DFT results

Within r2SCAN+U, Ba3 Bi1 Fe2 O8 in P-3m1 is found to have a Ba 5p orbital occupancy per atom of 5.9, a band center ε_5p − E_VBM of occupied Ba states of -11.34 eV, a Bi 6s orbital occupancy per atom of 1.4, a band center ε_6s − E_VBM of occupied Bi states of -8.14 eV, a Bi 6p orbital occupancy per atom of 1.2 and a band center ε_6p − E_VBM of occupied Bi states of -4.53 eV. Be1 O3 Si1 in Ibam was studied in DFT-HSE06, where its calculated smallest direct band-gap energy Eg,dir equals 7.73 eV. Within r2SCAN+U, Co2SiO4 in Pnma (at 600 K) is found to have a frequency at 50% cumulative lattice thermal conductivity for 100 nm grains of 87 cm^-1 and a frequency at 90% cumulative lattice thermal conductivity for 100 nm grains of 269 cm^-1. Within DFT-r2SCAN, K4TiO4 in P-1 is found to have an energy offset between the first and second valence bands of 0.00 eV. O1 Pa1 Rb1 S2 in P21/m was studied in r2SCAN+rVV10, where its convex hull distance ΔE_hull equals 56 meV/atom, its atomization energy per atom equals 5.64 eV/atom, its crystallographic density Dx equals 4.86 g cm⁻³ and its SOC-corrected formation energy equals -2.314 eV/atom. Within r2SCAN with HSE06 band edges, a vacancy on the O sublattice in La1 O12 Sb5 in R-3m (site multiplicity 18, Wyckoff letter h, frac. coords 0.13 0.87 0.72) (remark: further charges may be stable) is found to have an emission bandwidth at 300 K for electron capture by a center of charge +2 of 0.66 eV. full-Heusler Co2TiGe was studied in DFT-r2SCAN, where its 3d-projected local density of states at the Fermi level per eV per cobalt atom equals 0.14, its 3d-projected local density of states at the Fermi level per eV per titanium atom equals 0.35, its 4s-projected local density of states at the Fermi level per eV per germanium atom equals 0.006 and its 4p-projected local density of states at the Fermi level per eV per germanium atom equals 0.086. Within PET-OMat-S (machine-learned potential), PtCuIn4 in I422 is found to have a min. optical phonon freq. at Γ (imag. as negative) of 54.94 cm^-1. Cs1 O8 Sm1 W2 in P-3m1 was studied in DFT-r2SCAN (remark: 4f levels left out), where its calculated VBM–CBM gap equals 5.1 eV. Within DFT-r2SCAN, Co1 Sc3 in Pnma is found to have a 3d-projected local density of states at the Fermi level per eV per scandium atom of 0.91 and a 3d-projected local density of states at the Fermi level per eV per cobalt atom of 0.44. Within r2SCAN+U, Mn3 O12 P3 Sr1 in Imma is found to have a bulk elastic modulus of 106 GPa. Electrons as charge carriers in O6 Sb2 Zn1 in P42/mnm was studied in r2SCAN with spin–orbit coupling, where its thermopower at 300 K for a doping level of 1e+18 cm⁻³ equals -317 uV/K, its thermopower at 300 K for a doping level of 1e+19 cm⁻³ equals -138 uV/K and its thermopower at 300 K for a doping level of 1e+20 cm⁻³ equals -37 uV/K.